Simulation summary

## ZnNiVO4 [C2221, #20]
r2SCAN+U results
unit cell volume (Z = 8): 580.7 Å³